* S2Sc2Se (space group Immm, No. 71): HSE06+D3 theoretical least direct gap 2.48 eV, theoretical band gap with spin-orbit coupling 1.86 eV, density 3.58 g/cm³, energy above competing phases 27 meV/atom
* YBiO3 (space group C2/c), at 600 K: r²SCAN median free path (heat carriers) 4.3 nm, median speed (heat carriers) 1.7 km/s, median lifetime (heat carriers) 3.6 ps
* rhombohedral LaFeO3 (space group R-3c), at 2.5 GPa: HSE06 (remark: doubtful) theoretical band gap 1.83 eV
* MnSb2Ti4 (space group I4/mcm, No. 140): r²SCAN mean field temperature 1050 K, Curie Weiss temperature 1050 K, magnon bandwidth 366 meV
* Ba4Hg (space group I4/m, No. 87): HSE06 density of states within about 0.2 eV of the Fermi level 1.008 states/eV per atom, shear modulus (Hill average) 6.28 GPa, Young's modulus (Hill average) 15.93 GPa, elastic constant C11 15.81 GPa, elastic constant C12 10.83 GPa, elastic constant C13 5.72 GPa
* Cr3F9Rb (space group P6/mmm, No. 191): r2SCAN+U colour CIELAB (L*) 53, colour CIELAB (a*) 9, colour CIELAB (b*) 52, colour CIELAB (C*) 53
* R-3m B13C2(01-12) on Pnma CaTiO3(010): r2SCAN+rVV10 (remark: this method failed a lab check: work of separation) work of separation 3.52 J/m²
* BiNi6Y12 (space group Im-3, No. 204): r²SCAN bulk modulus 59 GPa
* indium tellurate (space group P321, No. 150), Te_i, defect formation energy minimized over growth conditions: r2SCAN with HSE06 band edges (remark: further charges may be stable) formation energy with Fermi level at valence band top (charge +4) -4.77 eV
* AlNiPd (space group P4/nmm, No. 129): r²SCAN quadrupole coupling size (Pd) 96.8 MHz, highest NQR line (Pd) 29.1 MHz, field gradient Vzz (Al) -1.18 ×10²¹ V/m², field gradient's asymmetry (Al) 0.00, quadrupole coupling size (Al) 4.18 MHz, highest NQR line (Al) 1.25 MHz
* melt-quenched amorphous In0.73Hf0.27O1.64: r2SCAN with HSE06's shift (remark: a learned potential made the glass) refractive index at 633 nm 2.104
* Cu4Pd7Sn (space group P-3m1, No. 164): r²SCAN states at Fermi level with spin-orbit coupling 0.37 per eV per atom
* Pd8Bi2Sb (space group Immm): r²SCAN plasma frequency 4.44 eV, rms Fermi velocity 5.65 ×10⁵ m/s, resistivity times mean free path 15.5 ×10⁻¹⁶ Ω m², lowest plasma frequency 3.68 eV, highest plasma frequency 5.45 eV, resistivity times mean free path along best axis 11.2 ×10⁻¹⁶ Ω m²
* CaMoO6Y2 (space group P1, No. 1): r2SCAN+U mean Bader basin volume (Ca) 11.6 Å³, mean Bader basin volume (Y) 12.9 Å³, mean Bader basin volume (Mo) 11.1 Å³, mean Bader basin volume (O) 14.7 Å³
* BaZnOSe (space group Cmcm), holes: r2SCAN + SOC Seebeck coefficient at 600 K (doping 1e+18 per cm³) 569 μV/K, Seebeck coefficient at 600 K (doping 1e+19 per cm³) 372 μV/K, Seebeck coefficient at 600 K (doping 1e+20 per cm³) 188 μV/K, Seebeck coefficient at 600 K (doping 1e+21 per cm³) 65 μV/K
* TaNb2MoCo8 (space group P3m1): r²SCAN volume 12.8 Å³ per atom